1. tetragonal Mg₄RhZn₃ (P4/mmm): r2SCAN Im ε_inter at ħω = 3 eV 9.3, Im ε_inter at ħω = 5 eV 4.1
2. orthorhombic Cu₂C₃N₃H₃I₂ (Cmc2₁): r2SCAN E(VB) − E(VB−1) 0.01 eV